Calculated properties

TaB₂ (tantalum diboride) (I4₁/amd) was studied in r2SCAN meta-GGA, where its SC gap equals 1.5 meV, its spread in the pairing gap Δ equals 25 %, its superconducting London penetration depth equals 29 nm, its coherence length equals 77 nm, its renormalized Sommerfeld coefficient γ0(1 + λep) equals 3.7 mJ/(K² mol of formula units) and its DOS at EF summed over both spin channels equals 0.29 per eV per atom.

TiOsP (P6̄2m) was studied in PBEsol with spin–orbit coupling, where its SC gap equals 2.1 meV, its spread in the pairing gap Δ equals 27 %, its superconducting London penetration depth equals 110 nm, its coherence length equals 9.9 nm, its renormalized Sommerfeld coefficient γ0(1 + λep) equals 12 mJ/(K² mol of formula units) and its DOS at EF summed over both spin channels equals 0.79 per eV per atom.

Th3P4-type La₃Se₄ was studied in r2SCAN meta-GGA, where its SC gap equals 2.4 meV, its spread in the pairing gap Δ equals 16 %, its superconducting London penetration depth equals 160 nm, its coherence length equals 6.4 nm, its renormalized Sommerfeld coefficient γ0(1 + λep) equals 50 mJ/(K² mol of formula units) and its DOS at EF summed over both spin channels equals 1.18 per eV per atom.

Within r2SCAN meta-GGA, CuGe (P6₃/mmc) is found to have a SC gap of 0.28 meV, a spread in the pairing gap Δ of 81 %, a superconducting London penetration depth of 29 nm, a coherence length of 550 nm, a renormalized Sommerfeld coefficient γ0(1 + λep) of 2.4 mJ/(K² mol of formula units) and a DOS at EF summed over both spin channels of 0.32 per eV per atom.

Within PBEsol with spin–orbit coupling, GeSbTe₃ (R3m) is found to have a SC gap of 0.17 meV, a spread in the pairing gap Δ of 42 %, a superconducting London penetration depth of 52 nm, a coherence length of 530 nm, a renormalized Sommerfeld coefficient γ0(1 + λep) of 9.9 mJ/(K² mol of formula units) and a DOS at EF summed over both spin channels of 0.53 per eV per atom.

Y₃Mg₃PdCuZn (P6̄) was studied in r2SCAN meta-GGA, where its SC gap equals 0.069 meV, its superconducting London penetration depth equals 64 nm, its coherence length equals 810 nm, its renormalized Sommerfeld coefficient γ0(1 + λep) equals 23 mJ/(K² mol of formula units), its DOS at EF summed over both spin channels equals 0.76 per eV per atom and its plasma frequency equals 3.7 eV.

Within r2SCAN meta-GGA, Ba₂ZnIn₃ (Cm) is found to have a SC gap of 0.048 meV, a superconducting London penetration depth of 81 nm, a coherence length of 1500 nm, a renormalized Sommerfeld coefficient γ0(1 + λep) of 8.7 mJ/(K² mol of formula units), a DOS at EF summed over both spin channels of 0.43 per eV per atom and a plasma frequency of 2.9 eV.

ThNi₂H₂ (P6/mmm) was studied in r2SCAN meta-GGA, where its SC gap equals 0.20 meV, its spread in the pairing gap Δ equals 52 %, its superconducting London penetration depth equals 46 nm, its coherence length equals 360 nm, its renormalized Sommerfeld coefficient γ0(1 + λep) equals 7.9 mJ/(K² mol of formula units) and its DOS at EF summed over both spin channels equals 0.44 per eV per atom.